First-principles data

With r²SCAN+U+rVV10, we obtain for C12H18Dy2N2NiO20 (P-1, no. 2) (remark: 4f levels left out) a convex hull distance ΔE_hull of 108 meV/atom, a D_calc of 2.59 g/cm^3 and a non-4f contribution to the total magnetic moment of 2 μB per formula unit.

Calculations on Al4 Au1 Ga3 La2 (P-4m2, no. 115) with r²SCAN yield a volume of 20.4 Å³/atom.

With r²SCAN, we obtain for quaternary Heusler CrFeCoGa (F-43m, no. 216) (remark: metallic, and in good metals electrons carry most of the heat) a B/G of 1.56, a longitudinal elastic wave velocity (vl) of 5.49 km/s, a shear wave velocity of 3.23 km/s, an average sound speed v_avg of 3.58 km/s, a Debye temp. of 465 K and a κL,min of 1.3 W/mK.

Calculations on Cu1 Ge2 Y3 (Pnma, no. 62) with r²SCAN yield a Vzz(Cu) of 3.24 ×10²¹ V/m², an EFG asymmetry (Cu) of 0.27, a Cu quadrupolar coupling constant CQ (absolute value) of 17.3 MHz and a highest nuclear quadrupole resonance frequency of copper of 8.74 MHz.